- MgAl2TeSe3 (P1, No. 1): r²SCAN with spin–orbit coupling SOC-induced valence-band spin splitting 7 meV, α (VB spin splitting) 0.13 eV Å, magnitude of the conduction-band spin splitting 0.00 meV, spin-splitting strength α in the conduction band 0.08 eV Å
- C10H8ClN3O4 (P-1): r²SCAN with spin–orbit coupling SOC-induced valence-band spin splitting 0.00 meV, α (VB spin splitting) 0.00 eV Å, magnitude of the conduction-band spin splitting 0.00 meV, spin-splitting strength α in the conduction band 0.00 eV Å
- FrTcO4 (I41/amd, No. 141): r²SCAN with spin–orbit coupling SOC-induced valence-band spin splitting 0.00 meV, α (VB spin splitting) 0.00 eV Å, magnitude of the conduction-band spin splitting 0.00 meV, spin-splitting strength α in the conduction band 0.00 eV Å
- LaF3 (Pnma, No. 62): r²SCAN with spin–orbit coupling SOC-induced valence-band spin splitting 0.00 meV, α (VB spin splitting) 0.00 eV Å, magnitude of the conduction-band spin splitting 0.00 meV, spin-splitting strength α in the conduction band 0.00 eV Å
- K2YAcTe4 (P2/m, No. 10): r²SCAN with spin–orbit coupling SOC-induced valence-band spin splitting 0.00 meV, α (VB spin splitting) 0.00 eV Å, magnitude of the conduction-band spin splitting 0.00 meV, spin-splitting strength α in the conduction band 0.00 eV Å
- 2H-YCuO2 (P63/mmc, No. 194): r²SCAN with spin–orbit coupling SOC-induced valence-band spin splitting 0.00 meV, α (VB spin splitting) 0.00 eV Å, magnitude of the conduction-band spin splitting 0.00 meV, spin-splitting strength α in the conduction band 0.00 eV Å
- C16H12N4S2 (P-1, No. 2): r²SCAN with spin–orbit coupling SOC-induced valence-band spin splitting 0.00 meV, α (VB spin splitting) 0.00 eV Å, magnitude of the conduction-band spin splitting 0.00 meV, spin-splitting strength α in the conduction band 0.00 eV Å
- C14H28N2O6 (P-1, No. 2): r²SCAN with spin–orbit coupling SOC-induced valence-band spin splitting 0.00 meV, α (VB spin splitting) 0.00 eV Å, magnitude of the conduction-band spin splitting 0.00 meV, spin-splitting strength α in the conduction band 0.00 eV Å